Q: What does r2SCAN meta-GGA give for B4 Cu1 Ho2 O10 [P2$_{1}$/c] (remark: without LO-TO splitting)?
A: The ω$_{max}$(Γ) is 1121 cm⁻¹.

Task: estimate the r2SCAN meta-GGA result for Co9 La2 Sc1 [R-3m].
Answer: number of electrons in occupied 3d states per Co atom 7.8 and occupied Co 3d band centre relative to E$_{F}$ -2.53 eV

Task: estimate the HISS result for Al1 O4 W1 [C2/m].
Answer: calculated largest energy gap near the Fermi level 2.913 eV and calculated HOMO-LUMO gap 2.913 eV

Q: What does DFT-LDA give for the (110) facet of La1 O1 S1 [Cmce] (10.7 Å thick film) (remark: doubtful: it includes the strain energy of another functional's geometry)?
A: The E$_{surf}$ is 1.10 J/m2.

Q: What does r2SCAN meta-GGA give for Be7 N6 Si1 [C222]?
A: The modulus of rigidity is 218 GPa and the tensile modulus is 499 GPa.

Q: What does r2SCAN meta-GGA give for Ba2 S5 Y2 [Ima2]?
A: The conduction-band effective mass is 0.47 mₑ.

Task: estimate the r²SCAN+rVV10 result for Al2 Ca1 Cl8 [I4$_{1}$/acd].
Answer: E$_{hull}$ 9 meV atom⁻¹, cohesive energy E$_{c}$ 3.94 eV atom⁻¹ and ρ 2.03 g cm⁻³

Task: estimate the r2SCAN meta-GGA result for Au3 Fe1 Pd8 [P-1].
Answer: density of states at the Fermi level with spin-orbit coupling 0.58 per eV per atom

Q: What does r2SCAN meta-GGA give for Ni1 Ta1 Ti1 [Fddd]?
A: The Fermi-level DOS projected onto Ti 3d orbitals (per eV per Ti atom) is 1.15, the Fermi-level DOS projected onto Ta 5d orbitals (per eV per Ta atom) is 0.87 and the Fermi-level DOS projected onto Ni 3d orbitals (per eV per Ni atom) is 0.33.

Q: What does GFN1-xTB (tight binding) give for InGa3P2As2 [P3m1] (at 4 GPa)?
A: The lowest zone-center optical phonon frequency (negative if imaginary) is 25.09 cm⁻¹.

Task: estimate the r²SCAN+rVV10 shifted to the HSE06 gap result for I1 O1 Tb1 [P4/nmm] (remark: 4f levels left out).
Answer: optical absorption edge at 1 μm⁻¹ (direct transitions only) 5.16 eV, calculated excess of the optical onset over the energy gap 0.66 eV, optical absorption edge at 10 μm⁻¹ (direct transitions only) 5.33 eV, optical absorption coefficient for vertical transitions at a wavelength of 589 nm 0.00 per μm and ideal solar cell efficiency η (thickness L = 0.5 μm, direct absorption) 0.0 %

Q: What does r2SCAN meta-GGA give for C1 Ge1 Hf3 [Cmcm]?
A: The density of states at the Fermi level with spin-orbit coupling is 0.46 per eV per atom.

Task: estimate the r2SCAN meta-GGA result for Mg2 Ni8 Pd1 Pr1 [R-3m].
Answer: formation energy from the elements -0.22 eV atom⁻¹

Task: estimate the r2SCAN meta-GGA result for Nb2 O12 P3 [C2/c].
Answer: modulus of rigidity 34.4 GPa, tensile modulus 90.8 GPa, Poisson ratio 0.32, ρ 3.18 g cm⁻³, B 67.8 GPa and universal anisotropy 2.6

Task: estimate the HSE06 hybrid DFT result for Br5 Cd1 Cs1 K2 [I4/mcm].
Answer: calculated energy band gap 4.02 eV

Q: What does r2SCAN meta-GGA give for Ag5 La4 Pd2 [P2/m]?
A: The reflectance at 450 nm is 42 %, the reflectance at 550 nm is 49 %, the reflectance at 633 nm is 56 % and the reflectance at 650 nm is 57 %.

Q: What does r²SCAN+rVV10 give for Br1 Cs2 I5 Pa1 [I4mm]?
A: The E$_{hull}$ is 3 meV atom⁻¹, the cohesive energy E$_{c}$ is 3.49 eV atom⁻¹, the ρ is 4.95 g cm⁻³ and the E$_{form}$ (SOC) is -1.574 eV atom⁻¹.

Task: estimate the HSE06 + spin-orbit coupling result for mobile electrons in Al1 Cu1 Ge1 Te4 [I-4].
Answer: Seebeck coefficient at 900 K and a carrier concentration of 1e+18 cm⁻³ -156 uV/K, Seebeck coefficient at 900 K and a carrier concentration of 1e+19 cm⁻³ -329 uV/K, Seebeck coefficient at 900 K and a carrier concentration of 1e+20 cm⁻³ -174 uV/K and Seebeck coefficient at 900 K and a carrier concentration of 1e+21 cm⁻³ -89 uV/K

Q: What does r²SCAN+rVV10 give for TaS5 [P21/m]?
A: The avg. Bader vol. (Ta) is 11.7 Å³ and the avg. Bader vol. (S) is 23.0 Å³.

Task: estimate the r²SCAN+rVV10 result for Ra2 S2 Sn1 Te2 [P2$_{1}$/m].
Answer: E$_{hull}$ 0.0 meV atom⁻¹, cohesive energy E$_{c}$ 4.05 eV atom⁻¹, ρ 5.98 g cm⁻³ and E$_{form}$ (SOC) -1.482 eV atom⁻¹

Q: What does r2SCAN meta-GGA give for Hf5ZnIn4 [P4/mmm]?
A: The reflectance at 450 nm is 45 %, the reflectance at 550 nm is 48 %, the reflectance at 633 nm is 48 % and the reflectance at 650 nm is 47 %.

Task: estimate the r2SCAN meta-GGA result for In12 La3 Y1 [P4/mmm].
Answer: closest In–In contact distance 3.27 Å, Y–In nearest-neighbor distance 3.27 Å and La–In nearest-neighbor distance 3.35 Å

Task: estimate the r2SCAN meta-GGA result for LaNi2P2 [I4/mmm].
Answer: electron-phonon interaction constant λ$_{el}$-ph 0.74, share of the total EPC constant due to the three lowest-frequency phonon branches 44 %, superconducting transition temperature 4.6 K, T$_{c}$ (anisotropic) 5.2 K, McMillan T$_{c}$ 5.1 K and Allen-Dynes superconducting critical temperature 5.3 K

Task: estimate the r²SCAN and r²SCAN+rVV10 result for Br6 Pb4 Se1 [Imm2].
Answer: refractive index for light polarized along the a axis 2.550, refractive index for polarisation parallel to the b-axis 2.453 and n$_{c}$ 2.438